Calculations on Sc2Fe2Ge2C (space group C2/m) with r2SCAN yield a magnetic moment of 0.00 μB per formula unit.

Calculations on RbAlTiO4 (space group P21) with r2SCAN yield a M_tot per f.u. of 0.00 Bohr magnetons.

With revPBE, we obtain for Sr₂AuCrO₄ (space group #123) (remark: not the ground state) a total magnetic moment of 3.94 μB/formula unit.

With r2SCAN, we obtain for Mg7O6F2 (space group P-3m1) a total spin moment of 0.00 μB/formula unit.